Simulation summary

HSE06 gives the complex formed by Hf at the Si position and Hf at the Si position in α-quartz SiO$_2$ a complex binding energy for E$_F$ at the VBM (positive if bound) of 0.31 eV, a complex binding energy for E$_F$ at midgap (positive if bound) of -0.27 eV, a complex binding energy for E$_F$ at the CBM (positive if bound) of 0.40 eV and a complex binding energy for neutral defects (positive if bound) of -0.27 eV.
PBE0 predicts that the complex formed by Ga at the Al position and Hf at the Al position in AlN has a complex binding energy for $\mathrm{Ga_{Al}}^{0}$ + $\mathrm{Hf_{Al}}^{+}$ -> ($\mathrm{Ga_{Al}}$-$\mathrm{Hf_{Al}}$)$^{+}$ (positive if bound) of 0.02 eV, a complex binding energy for $\mathrm{Ga_{Al}}^{0}$ + $\mathrm{Hf_{Al}}^{0}$ -> ($\mathrm{Ga_{Al}}$-$\mathrm{Hf_{Al}}$)$^{0}$ (positive if bound) of 0.01 eV and a complex binding energy for $\mathrm{Ga_{Al}}^{0}$ + $\mathrm{Hf_{Al}}^{-}$ -> ($\mathrm{Ga_{Al}}$-$\mathrm{Hf_{Al}}$)$^{-}$ (positive if bound) of 0.43 eV.
HSE06 predicts that the complex formed by Si at the Ga position and Sn at the Ga position in beta-Ga$_2$O$_3$ has a complex binding energy for Fermi level at the host's own trapped hole's level (positive if bound) of -0.30 eV, a complex binding energy for E$_F$ at midgap (positive if bound) of -0.30 eV, a complex binding energy for E$_F$ at the CBM (positive if bound) of -0.30 eV and a complex binding energy for neutral defects (positive if bound) of -0.30 eV.
PBE0 gives a vacancy of Al next to a vacancy of O in θ-Al2O3 (C2/m) a complex binding energy for $\mathrm{Vac_{Al}}^{0}$ + $\mathrm{Vac_{O}}^{2+}$ -> ($\mathrm{Vac_{Al}}$-$\mathrm{Vac_{O}}$)$^{2+}$ (positive if bound) of 1.59 eV, a complex binding energy for $\mathrm{Vac_{Al}}^{-}$ + $\mathrm{Vac_{O}}^{2+}$ -> ($\mathrm{Vac_{Al}}$-$\mathrm{Vac_{O}}$)$^{+}$ (positive if bound) of 2.68 eV and a complex binding energy for $\mathrm{Vac_{Al}}^{2-}$ + $\mathrm{Vac_{O}}^{2+}$ -> ($\mathrm{Vac_{Al}}$-$\mathrm{Vac_{O}}$)$^{0}$ (positive if bound) of 3.75 eV.
r2SCAN predicts that the complex formed by Ba at the Hf position and S at the O position in monoclinic HfO$_2$ has a complex binding energy for $\mathrm{Ba_{Hf}}^{2-}$ + $\mathrm{S_{O}}^{2+}$ -> ($\mathrm{Ba_{Hf}}$-$\mathrm{S_{O}}$)$^{0}$ (positive if bound) of 2.10 eV and a complex binding energy for $\mathrm{Ba_{Hf}}^{2-}$ + $\mathrm{S_{O}}^{0}$ -> ($\mathrm{Ba_{Hf}}$-$\mathrm{S_{O}}$)$^{2-}$ (positive if bound) of 0.62 eV.
HSE06 gives the complex formed by C at the Si position and C at the Si position in β-Si$_3$N$_4$ (remark: C_Si–C_Si(-4) may not be converged) a complex binding energy for $\mathrm{C_{Si}}^{2-}$ + $\mathrm{C_{Si}}^{2-}$ -> ($\mathrm{C_{Si}}$-$\mathrm{C_{Si}}$)$^{4-}$ (positive if bound) of 1.40 eV.
HSE06 predicts that B on C's site next to N on C's site in 3C-SiC (F-43m) has a complex binding energy for $\mathrm{B_{C}}^{0}$ + $\mathrm{N_{C}}^{+}$ -> ($\mathrm{B_{C}}$-$\mathrm{N_{C}}$)$^{+}$ (positive if bound) of 0.12 eV and a complex binding energy for $\mathrm{B_{C}}^{-}$ + $\mathrm{N_{C}}^{+}$ -> ($\mathrm{B_{C}}$-$\mathrm{N_{C}}$)$^{0}$ (positive if bound) of 0.50 eV.
HSE06 predicts that Cd on Ga's site next to Mg on Ga's site in wurtzite GaN (P63mc) has a complex binding energy for $\mathrm{Cd_{Ga}}^{0}$ + $\mathrm{Mg_{Ga}}^{0}$ -> ($\mathrm{Cd_{Ga}}$-$\mathrm{Mg_{Ga}}$)$^{0}$ (positive if bound) of 0.40 eV, a complex binding energy for $\mathrm{Cd_{Ga}}^{0}$ + $\mathrm{Mg_{Ga}}^{-}$ -> ($\mathrm{Cd_{Ga}}$-$\mathrm{Mg_{Ga}}$)$^{-}$ (positive if bound) of 0.17 eV and a complex binding energy for $\mathrm{Cd_{Ga}}^{-}$ + $\mathrm{Mg_{Ga}}^{-}$ -> ($\mathrm{Cd_{Ga}}$-$\mathrm{Mg_{Ga}}$)$^{2-}$ (positive if bound) of -0.50 eV.
HSE06 gives the complex formed by C at the Si position and a Ge vacancy defect in zincblende Si$_{0.5}$Ge$_{0.5}$ (an ordered alloy) (remark: C_Si–v_Ge(-1) can rearrange into a lower defect; C_Si(0) can rearrange into a lower defect; v_Ge(-1) can rearrange into a lower defect) a complex binding energy for $\mathrm{C_{Si}}^{0}$ + $\mathrm{Vac_{Ge}}^{-}$ -> ($\mathrm{C_{Si}}$-$\mathrm{Vac_{Ge}}$)$^{-}$ (positive if bound) of 0.36 eV.
HSE06 gives the complex formed by Na at the Cd position and a H interstitial in CdTe a complex binding energy for $\mathrm{Na_{Cd}}^{-}$ + $\mathrm{H_{i}}^{+}$ -> ($\mathrm{Na_{Cd}}$-$\mathrm{H_{i}}$)$^{0}$ (positive if bound) of 0.59 eV.
r2SCAN predicts that S on P's site next to S on P's site in zinc-blende InP (F-43m) has a complex binding energy for $\mathrm{S_{P}}^{+}$ + $\mathrm{S_{P}}^{+}$ -> ($\mathrm{S_{P}}$-$\mathrm{S_{P}}$)$^{2+}$ (positive if bound) of -0.28 eV.
HSE06 gives the complex formed by C at the O position and Hf at the Zr position in monoclinic ZrO$_2$ (#14) (remark: C_O–Hf_Zr(+6) may not be converged; C_O(+6) may not be converged) a complex binding energy for Fermi level at the host's own trapped hole's level (positive if bound) of 0.04 eV.